{"compound": "In₂AlGaTeSe₃", "space_group": "Cm", "method": "HSE06", "average nearest-neighbor distance around Se (CN = 2) [Å]": 2.418, "average nearest-neighbor distance around Te (CN = 2) [Å]": 2.620}